Simulation summary

CoPtO2 delafossite; r2SCAN meta-GGA; temperature coefficient of resistivity at room temperature 0.36 % per K; electrical resistivity at 77 K 0.65 micro-ohm cm; 8 nm wire resistivity at room temperature along the best of three axes 8.1 micro-ohm cm; current-weighted electron mean free path at room temperature 58 nm; Drude relaxation time at room temperature 56 fs; κ_e (Wiedemann–Franz, 300 K) 190 W/(m K)
Au1 O2 Y1 (R-3m); r2SCAN meta-GGA; centre of the most intense infrared absorption band 337 1/cm; infrared intensity I_IR of the strongest IR-active phonon 1299 km/mol; IR intensity summed over all modes 2518 km/mol; max. polar LO freq. 673 1/cm
non-crystalline Si0.77Zn0.23O1.77; r²SCAN+rVV10 (remark: a learned potential made the glass; the cells have voids; this method failed its lab check; its conductivities tend to be low); harmonic (Allen-Feldman) thermal conductivity at 600 K 0.955 W/(m K)
Au1 Ga1 Mg1 Y1 (F-43m); HSE06 hybrid DFT; calculated energy gap 0.0 eV
Au1 Ba2 Ge1 (P2_1/m); r2SCAN meta-GGA; Fermi-level density of states 0.62 per eV per atom
Gd1.167Y1.833GaO6 (Cmc2_1), randomly mixed alloy; HSE06 hybrid DFT; calculated energy gap 5.4 eV
B1 Ga1 In1 P3 (Cm), V_In[0], 36-atom supercell; GGA-PBEsol; calculated HOMO-LUMO gap 0.000 eV
CuAuF5 (P-1); r2SCAN meta-GGA; Pugh's ratio B/G 2.34; compressional wave velocity 3.22 km s⁻¹; transverse wave speed c_T 1.68 km s⁻¹; average sound speed v_avg 1.88 km s⁻¹; Θ_D 234 K; κ_L,min 0.64 W/(m K)